Computed values

Crystal; Space group; Case; Theory; Result
La₂Zn₃Hg₅; C2; -; optB88-vdW; density of states within about 0.2 eV of the Fermi level 0.526 states/eV per atom
Hf₃RuZn₂; -; (110) thin film, about 9 Å thick, with Os for the outermost Ru; PBEsol; density of states within about 0.2 eV of the Fermi level 0.695 states/eV per atom
Nb₃Co₂Mo₂; R-3m; -; HISS; "density of states within about 0.2 eV of the Fermi level 0.612 states/eV per atom; spin polarisation near the Fermi level 12.06 %; largest spin moment on one atom 2.030 μB"
ZrTiN₂; Pmma; -; r2SCAN; density of states within about 0.2 eV of the Fermi level 0.335 states/eV per atom
LaPdInGa₂; I-4m2; on the lattice of LaPdHgGa2; r2SCAN; density of states within about 0.2 eV of the Fermi level 0.384 states/eV per atom
Ni₅Al₄Ge; P4/mmm; -; HSE06; density of states within about 0.2 eV of the Fermi level 0.269 states/eV per atom
Ir₅Pd; P4/mmm; -; r2SCAN; "density of states within about 0.2 eV of the Fermi level 1.020 states/eV per atom; shear modulus (Hill average) 186.0 GPa; Young's modulus (Hill average) 470.2 GPa; elastic constant C11 620.3 GPa; elastic constant C12 174.1 GPa; elastic constant C13 226.1 GPa"
Sr₂NiCuAs₂; P-6m2; on the lattice of Sr2NiCuP2; HSE06; density of states within about 0.2 eV of the Fermi level 0.174 states/eV per atom
LaY₂NC₂; P-3m1; -; AM05; density of states within about 0.2 eV of the Fermi level 1.069 states/eV per atom
Ba₂Sr₂Zn; P4/mmm; -; rSCAN; density of states within about 0.2 eV of the Fermi level 1.215 states/eV per atom
TiNb₂Ru₃; P-3m1; -; HSE06; density of states within about 0.2 eV of the Fermi level 0.863 states/eV per atom
LaScPd₂Ga₂; P-3m1; -; HSE03+SOC; density of states within about 0.2 eV of the Fermi level 0.610 states/eV per atom